Calculated properties

Na3AlP2 (space group Ibam) by DFT-HSE06 => calculated smallest direct gap 2.35 eV
Th3GeC (space group Cmcm) by PET-OMat => isochoric thermal pressure coefficient γV (ML potential, 300 K) 2.07 MPa/K
HfCu4Be (space group R3m) by DFT-r2SCAN => flat-surface solar absorptance 35 %, plasmonic FOM (−Re ε/Im ε) at 800 nm 0.00, R(800 nm) 69 %, visible light transmittance of a film 10 nm thick 16 %
CoPtBe2 (space group I4/mmm) by DFT-r2SCAN => modulus of rigidity 125 GPa, Young's modulus (Y) 316 GPa
NaLi3Zn2Cl8 (space group P21/m) by a symmetry test for piezoelectricity => largest ratio of the squared effective piezoelectric coefficient e31,f to the absolute permittivity 0.0 GPa, dh 0.0 pC/N, highest piezoelectric charge constant in shear 0.0 pC/N, k²_max (thickness-shear mode) 0.0 %
K2MnO3 (space group C2/c) by r²SCAN+U => E(lowest non-FM order) − E(FM) -63 meV per magnetic atom
VFe2Al5 (space group I4/mmm) by DFT-r2SCAN => ρ 4.54 g/cc, signed distance to the hull of all other phases (positive above) 47 meV per atom, energy of cohesion 4.24 eV per atom, N(EF) 0.37 per eV per atom
TaW3 (space group Pm-3m), on the lattice of TaCo3 by DFT-PBEsol => D(E) averaged from about 0.2 eV below to about 0.2 eV above EF 0.853 states/eV per atom, mean carrier speed at the Fermi energy 5.418 10⁵ m/s, directionally averaged bare plasma frequency 11.63 eV, ⟨ρλ⟩ (orientational average) 3.441 10⁻¹⁶ Ω m²